Calculated properties

Sr2Ag4Sn3Ge in P-4m2 by r²SCAN -> ε_2 at 0.5 eV excluding the intraband (Drude) term 67, ε_2 at 0.75 eV excluding the intraband (Drude) term 44, ε_2 at 1 eV excluding the intraband (Drude) term 28, ε_2 at 1.25 eV excluding the intraband (Drude) term 18, ε_2 at 1.5 eV excluding the intraband (Drude) term 10, ε_2 at 2 eV excluding the intraband (Drude) term 6.2
Cs2K2ZnAs2 in R-3m by GGA-PBEsol (remark: without LO-TO splitting) -> ω_max(Γ) 321 cm⁻¹
WMo3N6 in P63/mcm by r²SCAN -> cell volume per atom 10.7 Å3/atom
ZnAl2Te4 (100) [I-4]/WSe2 (0001) [P63/mmc] stack by r2SCAN+rVV10 with HSE06 band edges -> valence band offset ΔE_v (positive if lower in WSe2) -1.03 eV, conduction band offset ΔE_c (positive if lower in WSe2) -0.250 eV
MnGa2TeO8 in Cmmm by r2SCAN+U -> T_MFA 17 K, Curie–Weiss temperature -19 K
AuGe2S2 in C2/m by r2SCAN with spin–orbit coupling (remark: The undoped crystal's own electrons and holes change the coefficient by 10 μV/K or more up to 10²¹ per cm³ at 300 K, up to 10²¹ at 600 K and up to 10²¹ at 900 K, and the second set's often at heavier doping and lower temperature too. Those values hang on the overlap, and on giving electrons and holes the same relaxation time. r2SCAN can close a real gap. HSE06 gives these bands no gap) -> electrical conductivity per relaxation time σ/τ of the undoped material at 300 K 110 ×10¹⁸ per Ω m s, electrical conductivity per relaxation time σ/τ of the undoped material at 600 K 110 ×10¹⁸ per Ω m s, electrical conductivity per relaxation time σ/τ of the undoped material at 900 K 110 ×10¹⁸ per Ω m s
NbPt2 on AlP(001) by r2SCAN with HSE06 band edges (remark: this method failed its lab check) -> electron Schottky barrier 0.86 eV, hole Schottky barrier 1.40 eV
Na5WO4N in Cmc21, (110) slab, outermost layer NaO, subsurface NaO and NaWO by r²SCAN -> occupied surface-state energy referenced to the valence band top 0.78 eV, energy of the lowest unoccupied surface state below the CBM 0.38 eV, isotropic part of the surface stress tensor (positive for tension) 0.1 N/m
C4H9CdCl3N2O in P21/c by r2SCAN+rVV10 -> CBM effective mass 0.91 m_0
CsAgCl2 in Cmcm, S on Cl's site, site 4c at 0 0.72 0.25 by r2SCAN+rVV10 with HSE06 band edges (remark: further charges may be stable) -> acceptor ionization energy (0/1-) 1.58 eV, (0/1-) thermodynamic transition level below the conduction band edge 2.21 eV
C12H12N2Te2 in P-1 by r2SCAN+rVV10 -> K_0 11 GPa
K2AgCuF6 in Fm-3m by r²SCAN -> E above hull 0.0 meV/atom, crystal binding energy relative to isolated atoms 3.62 eV atom⁻¹, density 4.12 g/cm3
SnSi4C5 in I-4 by r²SCAN -> lowest ω_opt(Γ) (< 0 if imaginary) 232.9 cm⁻¹, average κ_L at 300 K 118.6 W/m·K, in-plane (⊥ c) lattice thermal conductivity at 300 K 119.2 W/m·K, lattice thermal conductivity in the c direction at 300 K 117.5 W/m·K, average κ_L at 300 K (isotopically pure) 136.4 W/m·K
NaSm2IrO6 in P21/c by r²SCAN -> averaged Na self-IFC 106 N/m, averaged Sm self-IFC 186 N/m, averaged Ir self-IFC 689 N/m, averaged O self-IFC 187 N/m
monoclinic Gd2O3, Lu_Gd (site 1 of 3), 1 out of 12 by r²SCAN (remark: doubtful: it includes the strain energy of another functional's geometry) -> energy of substitution -0.07 eV
Cs2ReO2Cl4 in I4/mmm by r2SCAN+rVV10 -> ΔE_f -1.76 eV atom⁻¹
WO3 (−101) with a Bi (0001) overlayer by r2SCAN+rVV10 with HSE06 band edges -> electron Schottky barrier 0.12 eV
SrZnO2 in P-4m2 by r²SCAN -> magnetic moment per atom 0.00 μB/atom
LaPdAu11 in C2/m by r²SCAN -> ε_2 at 0.5 eV excluding the intraband (Drude) term 95, ε_2 at 0.75 eV excluding the intraband (Drude) term 68, ε_2 at 1 eV excluding the intraband (Drude) term 47, ε_2 at 1.25 eV excluding the intraband (Drude) term 29, ε_2 at 1.5 eV excluding the intraband (Drude) term 20, ε_2 at 2 eV excluding the intraband (Drude) term 16
La2Zn4Ga3Sn in P-4m2 by r²SCAN -> reflectivity for light of wavelength 450 nm 58 %, reflectivity for light of wavelength 550 nm 58 %, reflectivity for light of wavelength 633 nm 59 %, reflectivity for light of wavelength 650 nm 59 %
Mg2Cu2SnGe in P-4m2 by r²SCAN -> magnetic moment per atom 0.00 μB/atom
Co4InS8 in F-43m by r²SCAN -> Co 3d projected DOS at the Fermi level (states/eV per Co atom) 1.10, In 5s projected DOS at the Fermi level (states/eV per In atom) 0.002, In 5p projected DOS at the Fermi level (states/eV per In atom) 0.053, S 3p projected DOS at the Fermi level (states/eV per S atom) 0.77
a-Co28Fe30Ni30Zr12 by r²SCAN (remark: a learned potential made the glass) -> density 8.19 g/cm3
Co2CuPtRu2Si6 in Pm by MACE-MPA-0 (machine-learned potential) (remark: doubtful: it relaxed to a cell whose proportions differ from the given one's by over 8%) -> polycrystalline shear modulus in the Voigt-Reuss-Hill approximation 27.67 GPa, E_Hill 77.71 GPa, Poisson's ratio (Voigt–Reuss–Hill average) 0.404, aggregate compressional wave velocity V_P 4.871 km s⁻¹, aggregate shear-wave velocity V_S 1.954 km s⁻¹, Debye temperature (elastic) 271.7 K